Within DFT (PBEsol), Pb$_2$GeSiO$_8$ (space group Pm) is found to have a conventional cell volume (12 atoms) of 135.1 Å³.
perovskite calcium tin oxide was studied in hybrid DFT (HSE06), where its conventional cell volume equals 246.6 Å³ and its number of atoms in the cell equals 20.
Al$_2$CuNi$_2$ (space group P3m1) was studied in hybrid DFT (HSE06), where its conventional cell volume equals 65.77 Å³, its number of formula units Z equals 1 and its volume per atom equals 13.15 Å³.
Within r2SCAN+rVV10, Rb$_2$PtBr$_6$ (rubidium hexabromoplatinate) (space group P-3m1) is found to have a conventional cell volume (9 atoms) of 283.9 Å³.
Pd$_2$ScMg$_2$ (space group C2/m) was studied in WC, where its conventional cell volume equals 173.4 Å³ and its number of atoms in the cell equals 10.
Within PET-OMat-S (machine-learned potential), AuNdSb$_2$ (space group P4/nmm) is found to have a conventional cell volume of 204.5 Å³ and a number of atoms in the cell of 8.
Within DFT (LDA), CSi$_3$ (space group P-4m2) is found to have a conventional cell volume (4 atoms) of 56.82 Å³ and a volume per atom of 14.20 Å³.
Within r2SCAN+rVV10, Li2MnSnS4 (space group Pc, monoclinic) is found to have a conventional cell volume of 348.3 Å³ and a number of formula units Z of 2.
TaTlK$_2$Se$_4$ (space group I-42m) was studied in r2SCAN+D3(BJ)+SOC, where its conventional cell volume equals 495.1 Å³ and its number of atoms in the cell equals 16.
AlNi$_6$Ti (space group P4/mmm) was studied in DFT (r2SCAN), where its conventional cell volume equals 90.00 Å³, its number of formula units Z equals 1 and its volume per atom equals 11.25 Å³.
Within DFT (r2SCAN), Sr4TiNb3O12 (space group P4/mmm) is found to have a conventional cell volume of 257.6 Å³ and a number of atoms in the cell of 20.
SrCaTi2O6 (space group Cmcm) was studied in r2SCAN+rVV10, where its conventional cell volume equals 458.8 Å³ and its number of formula units Z equals 4.
Within DFT (r2SCAN), Ti$_2$CdPbO$_6$ (space group P-3) is found to have a conventional cell volume of 284.0 Å³, a number of atoms in the cell of 20 and a volume per atom of 14.20 Å³.
AlCuRh (space group Pmmm) was studied in MACE-MPA-0 (machine-learned potential), where its conventional cell volume equals 145.5 Å³ and its number of formula units Z equals 3.
SnSi2 (space group P3m1) was studied in DFT (r2SCAN), where its conventional cell volume equals 296.1 Å³ and its number of formula units Z equals 4.
GaAl5Sb5As (space group Pmm2) was studied in DFT (PBE), where its conventional cell volume (12 atoms) equals 348.1 Å³ and its volume per atom equals 29.01 Å³.